Computed values

crystal  space group  case  theory  result
La2 Sb1 Te1  R3̄m  -  r2SCAN+rVV10  bulk modulus B 59 GPa
CaAgZnSi2  I-4m2  +3% biaxial strain in the (001) plane, other dimensions held  MS2  computed band gap E_g 0.00 eV
Ca2 Ge2 La4 N1 O1  I4/mmm  -  DFT-PBEsol  lowest zone-center optical phonon frequency (negative if imaginary) 16.94 cm-1
RbRhF4  I4/mcm  -  DFT-r2SCAN  electric field gradient V_zz at Rb 1.22 ×10²¹ V/m²; η of the EFG at Rb 0.00; Rb quadrupolar coupling constant C_Q (absolute value) 3.95 MHz; highest nuclear quadrupole resonance frequency of rubidium 1.97 MHz; electric field gradient V_zz at Rh -12.1 ×10²¹ V/m²; η of the EFG at Rh 0.00